Calculated properties

compound; space group; method; g(EF) [per eV per atom]
Hf8FeZn2; C2/m; r2SCAN meta-GGA; 0.59